crystal & space group & functional & remark & ratio of bulk modulus to shear modulus & longitudinal wave velocity [km/s] & transverse elastic wave velocity vt [km/s] & vm [km/s] & ΘD [K] & minimum lattice thermal conductivity [W/(m K)] & lab value \\
\hline
EuNiIn2 & Cmcm & r²SCAN & metallic, and in good metals electrons carry most of the heat & 1.99 & 3.48 & 1.91 & 2.13 & 226 & 0.52 & - \\
La3YCu4 & P4/mmm & r²SCAN & metallic, and in good metals electrons carry most of the heat & 2.53 & 3.70 & 1.88 & 2.11 & 220 & 0.51 & - \\
WMo14Cr & P4/mmm & r²SCAN & metallic, and in good metals electrons carry most of the heat & 2.07 & 6.36 & 3.45 & 3.85 & 460 & 1.2 & - \\
Mg5Ag5Zn2 & R-3m & r²SCAN & metallic, and in good metals electrons carry most of the heat & 2.75 & 4.15 & 2.05 & 2.31 & 261 & 0.67 & - \\
B3 BeTe & - & r²SCAN & - & 1.39 & 4.82 & 2.92 & 3.23 & 340 & 0.74 & - \\
SrSi & Cmcm & r²SCAN & metallic, and in good metals electrons carry most of the heat & 1.31 & 5.14 & 3.16 & 3.49 & 343 & 0.69 & - \\
ZnS & P3m1 & r²SCAN & - & 2.20 & 5.52 & 2.94 & 3.28 & 363 & 0.87 & ZnS (cubic, F-43m): Debye temperature 330 K; ZnS (phase not stated): longitudinal speed of sound 5.47 km/s; ZnS (sphalerite, F-43m): transverse speed of sound 2.56 km/s (mean value for mineral) \\
K2Pb3(CO3)3F2 & P63/mmc & r²SCAN+rVV10 & - & 2.51 & 3.93 & 2.00 & 2.25 & 274 & 0.74 & - \\
La2In & P-6m2 & r²SCAN & metallic, and in good metals electrons carry most of the heat & 2.14 & 3.19 & 1.71 & 1.91 & 177 & 0.36 & - \\
BaYBi & I4/mmm & r²SCAN+rVV10 & metallic, and in good metals electrons carry most of the heat & 1.99 & 3.09 & 1.70 & 1.89 & 168 & 0.32 & - \\
VFeAs2 & Pmn2_1 & r²SCAN & metallic, and in good metals electrons carry most of the heat & 1.48 & 5.75 & 3.43 & 3.79 & 459 & 1.2 & - \\
BaSr2CrO5 & I4/mcm & r²SCAN+U & - & 1.68 & 5.43 & 3.13 & 3.47 & 415 & 1.0 & - \\
Cu2CdSnTeSe3 & Cm & r²SCAN+rVV10 & - & 2.87 & 3.86 & 1.89 & 2.12 & 214 & 0.49 & - \\
ScAgAl & P-6m2 & r²SCAN & metallic, and in good metals electrons carry most of the heat & 1.73 & 5.49 & 3.14 & 3.49 & 391 & 0.93 & - \\
KSrVO4 & P2_12_12_1 & r²SCAN & - & 1.81 & 5.45 & 3.07 & 3.42 & 409 & 1.0 & - \\
LuTa3O9 & P2_1/m & r²SCAN & - & 1.67 & 5.53 & 3.19 & 3.54 & 459 & 1.3 & - \\
LaZnAsO & R-3m & r²SCAN & - & 1.89 & 4.94 & 2.75 & 3.07 & 339 & 0.80 & - \\
BaCu4TiO(PO4)4 & P4212 & r²SCAN & - & 2.02 & 5.61 & 3.06 & 3.42 & 442 & 1.2 & - \\
Hf2Zr3Zn3 & Immm & r²SCAN & metallic, and in good metals electrons carry most of the heat & 3.05 & 4.23 & 2.02 & 2.27 & 251 & 0.64 & - \\
Y2Zn3 & Cmcm & r²SCAN & metallic, and in good metals electrons carry most of the heat & 1.78 & 4.55 & 2.58 & 2.87 & 307 & 0.70 & - \\
NiCN2 & P6_3/mmc & r²SCAN & - & 2.79 & 6.90 & 3.40 & 3.82 & 531 & 1.7 & - \\
Rh2NbIn & I4/mmm & r²SCAN & metallic, and in good metals electrons carry most of the heat & 2.90 & 5.36 & 2.60 & 2.93 & 346 & 0.92 & - \\
Mg4ZnO5 & C2/m & r²SCAN & - & 1.43 & 8.77 & 5.27 & 5.83 & 823 & 2.4 & - \\
Np2Rh2In & P4/mbm & r²SCAN & metallic, and in good metals electrons carry most of the heat & 3.10 & 3.49 & 1.66 & 1.86 & 200 & 0.49 & - \\
SrAuSn2 & P21/m & r²SCAN & metallic, and in good metals electrons carry most of the heat & 2.26 & 3.33 & 1.75 & 1.96 & 193 & 0.42 & - \\
La2Rh6Sb & C2/m & r²SCAN & metallic, and in good metals electrons carry most of the heat & 3.07 & 4.56 & 2.17 & 2.45 & 273 & 0.70 & - \\
C19H12CoN4O4 & Cc & r²SCAN+rVV10 & - & 2.44 & 4.20 & 2.16 & 2.42 & 335 & 1.0 & - \\
Sc2BiTe & Pbcm & r²SCAN+rVV10 & metallic, and in good metals electrons carry most of the heat & 1.65 & 4.24 & 2.46 & 2.73 & 273 & 0.57 & - \\
LiCaP & Pnma & r²SCAN & - & 1.26 & 6.78 & 4.21 & 4.64 & 517 & 1.2 & - \\
LaRh2In & P4/mmm & r²SCAN & metallic, and in good metals electrons carry most of the heat & 4.02 & 4.03 & 1.74 & 1.97 & 218 & 0.58 & - \\
KGe3As3 & Pnma & r²SCAN+rVV10 & - & 1.24 & 3.08 & 1.92 & 2.11 & 214 & 0.45 & - \\
C11H12OS2 & P-1 & r²SCAN+rVV10 & - & 2.45 & 3.52 & 1.81 & 2.03 & 279 & 0.85 & - \\